DFT results

crystal & symmetry & system & experiment & functional & remark & intrinsic resistivity at 300 K [uOhm cm] \\
\hline
In$_{2}$NiY & Cmcm, No. 63 & - & - & r2SCAN meta-GGA & - & 23.0 \\
HfZrN2 & R-3m & - & - & r2SCAN meta-GGA & - & 18.8 \\
face-centered cubic lithium & - & - & Li (bcc, Im-3m): resistivity 8.55 μΩ cm (273 K) & r2SCAN meta-GGA & - & 8.7 \\
BaCuInSn & R3m, No. 160 & - & - & r2SCAN meta-GGA & - & 40.3 \\
HfCo2Si2 & I4/mmm & - & - & PBEsol+SOC & - & 13.0 \\
EuGe$_{2}$Zn$_{2}$ & P4/nmm, No. 129 & - & - & DFT (PBEsol) & - & 26.0 \\
GeCu & P63/mmc & - & - & r2SCAN meta-GGA & - & 9.7 \\
Al$_{4}$MgY & P-3m1, No. 164 & - & - & r2SCAN meta-GGA & - & 25.1 \\
Hf$_{2}$PtZr & P4/mmm, No. 123 & - & - & r2SCAN meta-GGA & doubtful & 42.7 \\
La$_{2}$OSb & P4/nmm, No. 129 & - & - & r2SCAN meta-GGA & - & 46.1 \\
Dy$_3$SnC & No. 221 & - & - & r2SCAN meta-GGA & - & 33.0 \\
PdZn$_{2}$Zr$_{3}$ & P4mm, No. 99 & - & - & r2SCAN meta-GGA & - & 78.5 \\
PdSiSr & P2$_{1}$3, No. 198 & - & - & r2SCAN meta-GGA & - & 29.0 \\
Ag$_{2}$BaPd$_{3}$ & P6/mmm, No. 191 & - & - & r2SCAN meta-GGA & - & 15.0 \\
BNi$_{4}$Y & P6/mmm, No. 191 & - & - & r2SCAN meta-GGA & - & 18.0 \\
Al$_{7}$Ru & Fmmm, No. 69 & - & - & r2SCAN meta-GGA & - & 16.2 \\
AgSr & Pnma, No. 62 & - & - & r2SCAN meta-GGA & - & 19.0 \\
NbW3RuC5 & P3m1 & - & - & DFT (PBEsol) & - & 39.9 \\
ordered Ba$_{0.75}$Sr$_{0.25}$ & Fm-3m, No. 225 & - & - & r2SCAN meta-GGA & - & 52.7 \\
BeNi$_{2}$Zn & P4/mmm, No. 123 & - & - & r2SCAN meta-GGA & - & 4.4 \\
CuIr$_{2}$Rh & P4mm, No. 99 & - & - & DFT (PBEsol) & - & 6.7 \\
Cu$_{5}$Ni$_{5}$Y$_{2}$ & Pmmm, No. 47 & - & - & r2SCAN meta-GGA & - & 16.1 \\
Fe2Si & P-3m1 & - & - & DFT (PBEsol) & - & 25.0 \\
CuGa$_{7}$Sr$_{2}$ & P-4m2, No. 115 & - & - & r2SCAN meta-GGA & - & 32.0 \\
NiSb3 & Im-3 & - & - & PBEsol+SOC & - & 40.0 \\
body-centered cubic molybdenum & - & -1.5% uniaxial strain along [001] & unstrained Mo (Im-3m): resistivity 5.2 μΩ cm (293 K) & DFT (PBEsol) & - & 5.2 \\
AgBaZn$_{2}$ & R3m, No. 160 & - & - & r2SCAN meta-GGA & - & 33.2 \\
Ag$_{2}$BaLaZn$_{2}$ & P-3m1, No. 164 & - & - & r2SCAN meta-GGA & - & 34.2 \\
BaCaGaPt & R3m, No. 160 & - & - & DFT (PBEsol) & - & 63.6 \\
Mo$_{2}$Nb$_{2}$W & I4/mmm, No. 139 & - & - & r2SCAN meta-GGA & - & 5.4 \\